PbNbSe2 [P-6m2] | r²SCAN+rVV10 | unit cell volume: 91.44 Å³ | number of formula units Z: 1
Ga1 Hf4 Pd1 [No. 97] | DFT-HSE06 | unit cell volume (Z = 2): 237.8 Å³ | volume per atom: 19.82 Å³
Ba3 Ga1 N3 [No. 62] | HSEsol | unit cell volume: 618.5 Å³ | number of formula units Z: 4 | volume per atom: 22.09 Å³
Se4 Ta1 Zr1 [No. 10] | r²SCAN+D3(BJ) | unit cell volume: 141.3 Å³ | number of atoms in the cell: 6 | volume per atom: 23.55 Å³
AlH3 [R-3c] | OFR2 | unit cell volume (hexagonal axes): 195.6 Å³ | number of atoms in the cell: 24
beta-Ga2O3 | r²SCAN+rVV10 | unit cell volume: 208.4 Å³ | number of atoms in the cell: 20
Sn7O8 [P21/c] | DFT-r2SCAN | unit cell volume (30 atoms): 536.1 Å³
Bi4 Gd3 La1 Y4 [No. 12] | SevenNet-0 (machine-learned potential) | unit cell volume: 734.0 Å³ | number of formula units Z: 2
Hg2 S1 Te1 [No. 166] | MACE-MPA-0 (machine-learned potential) | unit cell volume (hexagonal axes): 309.3 Å³ | number of formula units Z: 3 | volume per atom: 25.77 Å³
Mn2NiZnC [P4/mmm] | SCAN (remark: doubtful) | unit cell volume: 58.34 Å³ | number of formula units Z: 1 | volume per atom: 11.67 Å³
C1 Ge2 N4 O2 Si1 [No. 1] | MACE-MPA-0 (machine-learned potential) | unit cell volume (Z = 1): 115.7 Å³
Mo2 Nb2 W1 [No. 12] | DFT-PBEsol | unit cell volume: 161.3 Å³ | number of atoms in the cell: 10
NbAu [P4/mmm] | DFT-r2SCAN | unit cell volume (Z = 1): 34.78 Å³
Cr3Fe [P4/mmm] | DFT-r2SCAN | unit cell volume: 49.52 Å³ | number of formula units Z: 1
Po2Bi2Se [C2/m] | r²SCAN+D3(BJ) | unit cell volume: 340.8 Å³ | number of atoms in the cell: 10 | volume per atom: 34.08 Å³
F7 In1 Te1 [No. 1] | r²SCAN+rVV10 | unit cell volume: 122.0 Å³ | number of formula units Z: 1 | volume per atom: 13.55 Å³
Mn7 O12 [No. 204] | r²SCAN+U | unit cell volume: 380.8 Å³ | number of formula units Z: 2 | volume per atom: 10.02 Å³
NiW2 [Fm-3m] | PET-OMat-S (machine-learned potential) | unit cell volume (12 atoms): 191.8 Å³ | volume per atom: 15.99 Å³
Ru1 Sc1 Te1 [No. 216] | DFT-r2SCAN | unit cell volume: 246.2 Å³ | number of atoms in the cell: 12
Co3 Mo4 [No. 191] | PET-OMat-S (machine-learned potential) | unit cell volume: 93.20 Å³ | number of atoms in the cell: 7
Ca2Ag3In2 [C2/m] | DFT-PBEsol | unit cell volume (14 atoms): 324.6 Å³ | volume per atom: 23.18 Å³
C14H12BrN5O2 [No. 2] | r²SCAN+rVV10 | unit cell volume (Z = 2): 688.8 Å³
F3 Y1 [No. 221] | DFT-r2SCAN | unit cell volume (Z = 1): 82.48 Å³ | volume per atom: 20.62 Å³
Cd4 Hg1 Te5 [No. 156] | Stillinger-Weber (force field) | unit cell volume: 678.5 Å³ | number of formula units Z: 2 | volume per atom: 33.93 Å³
Hf5 Sn3 [No. 193] | PBE+D3 | unit cell volume (16 atoms): 343.7 Å³ | volume per atom: 21.48 Å³
NaSrP [F-43m] | PBEsol+D3 | unit cell volume (Z = 4): 335.4 Å³
Ni3PdIn4 [Im-3m] | DFT (LDA) | unit cell volume (16 atoms): 239.9 Å³ | volume per atom: 14.99 Å³
Ti2Fe3Sb2 [R3m] | MACE-MPA-0 (machine-learned potential) | unit cell volume (hexagonal axes): 314.0 Å³ | number of atoms in the cell: 21 | volume per atom: 14.95 Å³
Al1 Ga1 P2 [No. 160] | PW91 | unit cell volume (hexagonal axes, 12 atoms): 252.6 Å³ | volume per atom: 21.05 Å³
B1 N1 Sn2 Ti4 [No. 164] | DFT-r2SCAN | unit cell volume: 121.4 Å³ | number of formula units Z: 1
Ca1 Mg4 Sn2 Sr1 Zn2 [No. 38] | DFT-PBEsol | unit cell volume: 490.8 Å³ | number of atoms in the cell: 20
Mn2 Pd1 [No. 164] | SevenNet-l3i5 (machine-learned potential) | unit cell volume: 35.74 Å³ | number of formula units Z: 1